First-principles data

formula & symmetry & system & theory & remark & result \\
\hline
Ca2MgGaN & P4/mmm & - & r2SCAN & - & log-log slope of magnetic moment versus volume 0.26; bulk modulus B 60.0 GPa \\
Ag$_{4}$PdCa$_{5}$ & #123 & - & HSE06 & - & lowest optical phonon frequency at Γ (imaginary shown as negative) 33.57 cm⁻¹ \\
Au$_{3}$Y$_{2}$Si & #25 & (100) biaxial strain, ε$_{∥}$ = +1.5%, ε$_{⊥}$ = 0 & r2SCAN & - & average nearest-neighbor distance ⟨d$_{NN}$⟩ 2.753 Å; minimum first-shell distance around Au 2.512 Å; maximum first-shell Au–neighbour separation r$_{max}$ 3.587 Å \\
HgAg$_{2}$SiO$_{4}$ & #42 & - & r2SCAN & - & Ag 4d orbital occupancy per atom 9.9; mean energy of the filled silver 4d states measured from the valence band edge -1.92 eV; Hg 5d orbital occupancy per atom 9.8; mean energy of the filled mercury 5d states measured from the valence band edge -5.96 eV; Si 3p orbital occupancy per atom 0.9; mean energy of the filled silicon 3p states measured from the valence band edge -4.88 eV \\
Al$_{3}$CuRu$_{2}$ & #123 & - & optB88-vdW & - & density of states N(E) averaged over approximately E$_{F}$ ± 0.2 eV 0.339 states/eV per atom \\
V$_{3}$MnSe$_{8}$ & #186 & - & r2SCAN & - & magnetization M 0.51 μB per atom \\
Al$_{5}$Ni$_{2}$Co$_{2}$Rh & #123 & - & HSE06 & - & lowest optical phonon frequency at Γ (imaginary shown as negative) 95.75 cm⁻¹ \\
Sr4AgIn3 & P4/mmm & - & r2SCAN & - & average volume per atom 32.5 Å³ per atom \\
amorphous Se$_{56}$Si$_{44}$ & - & - & r2SCAN+rVV10 & a learned potential made the glass; this method failed its lab check; its conductivities tend to be low & AF thermal conductivity at 300 K 0.184 W m⁻¹ K⁻¹; D$_{th}$ at 300 K 0.149 mm²/s \\
Al2GeSe & I-42d & F on Se's site & HSE06 & - & charge-state transition level (+1/-1) referenced to the VBM 1.08 eV; charge-state transition level (+1/-1) under the CBM 0.74 eV \\
amorphous Ge$_{16}$S$_{77}$Sb$_{7}$ & - & - & a learned potential & - & ρ 2.591 g/cm^3; number density of atoms 34.811 atoms/nm³ \\
AlIn$_{2}$F$_{9}$ & #150 & - & r2SCAN & - & bulk modulus B 61 GPa \\
Al$_{2}$Nb$_{2}$Ti$_{3}$ & #166 & (0001)-oriented surface, 13.3 Å thick & AM05 & - & density of states N(E) averaged over approximately E$_{F}$ ± 0.2 eV 1.155 states/eV per atom \\
I4/mmm Gd2BiO2(101) on P63mc CdS(10-10) & - & - & r2SCAN+rVV10 & this method failed a lab check: work of separation & W$_{sep}$ 0.82 J/m² \\
TaZrLaO$_{6}$ & #163 & - & r2SCAN+D3(BJ)-ATM & - & lowest optical phonon frequency at Γ (imaginary shown as negative) 71.16 cm⁻¹; average high-frequency dielectric constant 4.198; static refractive index n(0) averaged over directions 2.049; birefringence (n$_{e}$ − n$_{o}$) -0.175 \\
Al$_{12}$Cr & #204 & - & HSE06 & - & calculated bandgap 0.00 eV \\
Ta$_{2}$Ca$_{4}$O$_{9}$ & #165 & chlorine at an interstitial site (Cl$_{i}$) & r2SCAN, against HSE06's band edges & - & donor CTL below the CB minimum 4.13 eV; acceptor level above the VBM 2.12 eV; deepest defect energy level (above the VBM or below the CBM, whichever is closer) 2.12 eV \\
scheelite-type strontium chromate & - & (001)-oriented surface, 9.2 Å thick & MS1 & doubtful: it includes the strain energy of another functional's geometry & specific surface energy 0.37 J/m² \\
La2BiInO7 & Imma & electrons & HSE06 + SOC & - & thermopower at 300 K for a doping level of 1e+18 cm⁻³ -384 uV/K; thermopower at 300 K for a doping level of 1e+19 cm⁻³ -195 uV/K; thermopower at 300 K for a doping level of 1e+20 cm⁻³ -61 uV/K \\
spinel Sc$_{2}$MnS$_{4}$ & - & - & r2SCAN & - & K/μ 2.58; speed of sound (longitudinal) 6.17 km s⁻¹; sound velocity v$_{T}$ (shear mode) 3.12 km s⁻¹; mean sound speed 3.50 km s⁻¹; characteristic Debye temperature Θ 376 K; minimum lattice thermal conductivity κ$_{min}$ 0.90 W m⁻¹ K⁻¹ \\
WNa$_{6}$O$_{6}$ & #148 & - & r2SCAN & - & W 5d orbital occupancy per atom 3.1; mean energy of the filled tungsten 5d states measured from the valence band edge -3.58 eV; O 2p orbital occupancy per atom 5.1; mean energy of the filled oxygen 2p states measured from the valence band edge -1.49 eV \\
Cr$_{3}$Ge contact to ZnS (110) & - & - & r2SCAN with HSE06 band edges & this method failed its lab check & φ$_{Bn}$ 1.32 eV; φ$_{Bp}$ 2.04 eV \\
WCr$_{2}$BiO$_{8}$ & #65 & - & r2SCAN+U & - & elastic tensor component C$_{11}$ 446 GPa; elastic tensor component C$_{12}$ 22.7 GPa; elastic tensor component C$_{13}$ 129 GPa; elastic tensor component C$_{22}$ 393 GPa; elastic tensor component C$_{23}$ 138 GPa; elastic tensor component C$_{33}$ 406 GPa \\
AlNi2Cu3 & P6/mmm & - & HSE12s & - & elastic stiffness c44 43.15 GPa; ν (Hill average) 0.331; isotropic aggregate V$_{P}$ 5.239 km s⁻¹; transverse sound velocity v$_{t}$ of the polycrystalline aggregate 2.631 km s⁻¹; θ$_{D}$ from the mean sound velocity 375.9 K \\